Q: What does DFT-r2SCAN give for the corundum-type In2S3(01-12) surface (S termination above In)?
A: The surface energy γ is 0.47 J/m^2.

Q: What does r2SCAN with HSE06 band edges give for N on the O site in edgarbaileyite (Hg6Si2O7) (site 4i at 0.19 0 0.88)?
A: The (0/-) charge transition level above the VBM is 0.93 eV and the (0/-) charge transition level below the CBM is 1.43 eV.

Q: What does DFT-r2SCAN give for Pt12NiCo6 (R-3)?
A: The size of the spin moment per cobalt atom with spin-orbit interaction included is 2.17 μB, the size of the spin moment per nickel atom with spin-orbit interaction included is 0.88 μB, the size of the spin moment per platinum atom with spin-orbit interaction included is 0.35 μB and the total spin moment M_spin with spin–orbit coupling (SOC) is 17.08 μB per formula unit.

Task: estimate the DFT-PBEsol result for Zn2Mg2S3Te (Amm2) (at 4 GPa).
Answer: cell volume per atom 21.6 Å^3/atom

Task: estimate the HSE06 with spin–orbit coupling result for conduction electrons in SnAu2SrS4 (I222).
Answer: (S²σ/τ)_max at room temperature 2.6 ×10¹⁰ W/(m K² s), (S²σ/τ)_max at T = 600 K 6.6 ×10¹⁰ W/(m K² s) and (S²σ/τ)_max at T = 900 K 11 ×10¹⁰ W/(m K² s)

Task: estimate the r2SCAN with HSE06 band edges result for Te vacancy in AgTeO3 (P21/m) (site 2e at 0.52 0.25 0.68, in equilibrium with the phases into which the crystal would decompose).
Answer: formation energy in the -3 charge state with the Fermi level at the valence band maximum 7.63 eV and formation energy in the -4 charge state with the Fermi level at the valence band maximum 10.26 eV

Q: What does DFT-r2SCAN give for Al2Zr3Sc (Pnma)?
A: The mean Bader basin volume V_Bader of Sc is 14.0 Å^3, the mean Bader basin volume V_Bader of Zr is 20.9 Å^3 and the mean Bader basin volume V_Bader of Al is 24.3 Å^3.

Task: estimate the DFT-PBEsol result for Pt on the Ag site in SnAgAu2 (P4/mmm) (1 in 8).
Answer: electronic DOS in a window of about ±0.4 eV centered on the Fermi energy 0.294 states/eV per atom

Task: estimate the PBE0 result for Ga on Mg's site next to Ga on Mg's site in MgO (Fm-3m).
Answer: (2+/0) charge transition level above the VBM 5.64 eV and (0/2-) charge transition level above the VBM 6.34 eV

Task: estimate the r2SCAN+rVV10 result for MoWTe2Se2 (P-6m2).
Answer: formation energy relative to the convex hull 35 meV atom⁻¹, E_coh per atom 4.56 eV/atom, calculated density 8.33 g/cm³ and formation energy E_f calculated with spin–orbit coupling (SOC) -0.409 eV/atom

Q: What does DFT-HSE06 give for MgFeTiO4 (P4122)?
A: The calculated smallest direct band-gap energy Eg,dir is 2.51 eV.

Task: estimate the DFT-r2SCAN result for ZrSrP2 (R3m).
Answer: Sr 4d projected DOS at the Fermi level (states/eV per Sr atom) 0.085, Zr 4d projected DOS at the Fermi level (states/eV per Zr atom) 0.14 and P 3p projected DOS at the Fermi level (states/eV per P atom) 0.12

Q: What does DFT-r2SCAN give for In5RuHf (P4/mmm)?
A: The ε2^inter(3 eV) is 20 and the ε2^inter(5 eV) is 9.5.

Q: What does r2SCAN+rVV10 give for SrAuSbTe3 (P21/m)?
A: The slope of Eg versus pressure is 60.4 meV/GPa, the calculated band gap volume deformation potential is -2.20 eV, the calculated rate of change of the minimum vertical gap with the natural logarithm of volume is -3.29 eV and the bulk modulus −V(∂P/∂V) is 36.4 GPa.

Task: estimate the DFT-r2SCAN result for SnAu4Sr5 (P4/mmm).
Answer: ε2^inter(0.5 eV) 67, ε2^inter(0.75 eV) 21, ε2^inter(1 eV) 14, ε2^inter(1.25 eV) 12, ε2^inter(1.5 eV) 9.3 and ε2^inter(2 eV) 4.9

Task: estimate the r2SCAN+rVV10 result for a cubic ScSb(100)/tetragonal AgGaSe2(110) stack.
Answer: shortest interatomic distance across the interface 2.61 Å and interfacial dipole energy -0.46 eV

Q: What does r2SCAN with HSE06 band edges give for antisite Ag on the Y sublattice in AgYSe2 (P212121) (in the growth that favours it most) (remark: further charges may be stable)?
A: The ΔHf (EF = E_VBM + Eg/2) is -0.11 eV.

Task: estimate the DFT-r2SCAN result for the (100) surface of Nb3Pd (Pm-3n).
Answer: work function Φ 4.09 eV

Task: estimate the r2SCAN with spin–orbit coupling result for conduction electrons in Zn2HgMg2Se5 (I-4m2).
Answer: (S²σ/τ)_max at room temperature 1.5 ×10¹⁰ W/(m K² s), (S²σ/τ)_max at T = 600 K 4.1 ×10¹⁰ W/(m K² s) and (S²σ/τ)_max at T = 900 K 6.8 ×10¹⁰ W/(m K² s)

Task: estimate the DFT-HSE06 result for the (010) surface of Ag2InSe2S (Cc) (18.7 Å film).
Answer: work function Φ 6.23 eV

Q: What does r2SCAN+rVV10 give for C12H16Cl2CuN4O4 (P21/c)?
A: The C 2p orbital occupancy per atom is 2.5, the mean energy of the filled carbon 2p states measured from the valence band edge is -5.54 eV, the O 2p orbital occupancy per atom is 4.9, the mean energy of the filled oxygen 2p states measured from the valence band edge is -4.34 eV, the Cl 3p orbital occupancy per atom is 5.7 and the mean energy of the filled chlorine 3p states measured from the valence band edge is -1.46 eV.

Task: estimate the DFT-r2SCAN result for CuGe2As3 (Cc).
Answer: C44 35.4 GPa, C55 35.9 GPa, C66 47.2 GPa, C15 11.2 GPa, C25 -11.0 GPa and C35 0.0 GPa

Q: What does r2SCAN+rVV10 with HSE06 band edges give for WSTe on MoTeS (remark: unreliable, as it has next to no gap; this method failed a lab check: barrier for holes)?
A: The valence-band edge of MoTeS above that of WSTe is -1.151 eV.

Task: estimate the DFT (LDA) result for TaSiAs (P4/nmm).
Answer: formation energy from the elements -0.59 eV/atom